Calculations on monoclinic NbMoCu2Al4 (#5) with GGA-PBEsol (remark: doubtful: it relaxed to a cell whose proportions differ from the given one's by over 8%) yield a conventional cell volume of 692.4 Å³ and a number of formula units Z of 6.

Calculations on SrIr3B (Pm-3m) with r2SCAN+rVV10 yield a unit cell volume of 76.35 Å³ and a number of formula units Z of 1.

Calculations on tetragonal CsP4F13 (#82) with GGA-PBEsol (remark: doubtful) yield a unit cell volume of 645.5 Å³ and a number of formula units Z of 2.

With r2SCAN+rVV10, we obtain for trigonal MgCdSeS (#156) a unit cell volume of 101.7 Å³ and a number of formula units Z of 1.

Calculations on tetragonal Li8Cr3Si6F6 (#139) with r²SCAN yield a unit cell volume (46 atoms) of 477.9 Å³ and a volume per atom of 10.39 Å³.

Calculations on tetragonal CdO (#136) with LDA yield a unit cell volume (8 atoms) of 128.8 Å³.

Calculations on rhombohedral ZnMnSe2 (#160) with PET-OMat-S (machine-learned potential) yield a volume of the unit cell (hexagonal axes) of 296.4 Å³ and a number of atoms in the cell of 12.

With PBE0-1/3+SOC, we obtain for monoclinic Cu2GeS2Te (#8) a conventional cell volume (12 atoms) of 254.3 Å³ and a volume per atom of 21.19 Å³.

Calculations on rhombohedral KAg3H2N2 (#160) with GGA-PBE yield a volume of the conventional unit cell (hexagonal axes) of 369.6 Å³ and a number of atoms in the cell of 24.

With PET-OMAD-S (machine-learned potential), we obtain for wurtzite GaN (P63mc) a unit cell volume (4 atoms) of 45.52 Å³ and a volume per atom of 11.38 Å³.

Calculations on monoclinic ScGaN2 (#10) with GGA-PBEsol yield a volume of the conventional unit cell of 124.0 Å³, a number of atoms in the cell of 12 and a volume per atom of 10.33 Å³.

Calculations on orthorhombic HfNAt (#59) with r2SCAN+D3(BJ) yield a volume of the conventional unit cell (Z = 2) of 149.2 Å³.

With PET-OMat-S (machine-learned potential), we obtain for polar orthorhombic HfO2 (#29) a volume of the conventional unit cell of 135.0 Å³, a number of formula units Z of 4 and a volume per atom of 11.25 Å³.

With r2SCAN+U, we obtain for triclinic MnNbO3 (#2) a cell volume V (Z = 2) of 117.6 Å³ and a volume per atom of 11.76 Å³.

With r2SCAN+D3(BJ), we obtain for monoclinic Au2In2Se3S (#6) a unit cell volume of 210.2 Å³ and a number of atoms in the cell of 8.

Calculations on trigonal Y2AuCuGe2 (#156) with r²SCAN yield a conventional cell volume (Z = 1) of 119.6 Å³.

Calculations on RbAgPu2Se4 (Cmcm) with r2SCAN+rVV10 yield a volume of the unit cell of 907.2 Å³ and a number of formula units Z of 4.

With vdW-DF3-opt2, we obtain for monoclinic BiHgS2Cl (#12) a unit cell volume of 586.6 Å³ and a number of atoms in the cell of 20.

Calculations on tetragonal Cd2HgTe3 (#119) with vdW-DF-cx yield a unit cell volume of 426.0 Å³ and a number of atoms in the cell of 12.

With SCAN+rVV10, we obtain for tetragonal Mg4SSe2Te (#121) a unit cell volume of 425.3 Å³ and a number of formula units Z of 2.

With GGA-PBEsol, we obtain for orthorhombic TiPt3Li2 (#65) a unit cell volume (12 atoms) of 162.8 Å³.

Calculations on orthorhombic WOsSiB (#63) with r²SCAN yield a cell volume V (Z = 4) of 190.2 Å³ and a volume per atom of 11.89 Å³.

With MS-B86bl, we obtain for cubic Al3Co4Si4 (#217) a unit cell volume of 307.5 Å³ and a number of atoms in the cell of 22.

With HSE, we obtain for orthorhombic K2TaNbO6 (#44) a conventional cell volume of 256.2 Å³ and a number of atoms in the cell of 20.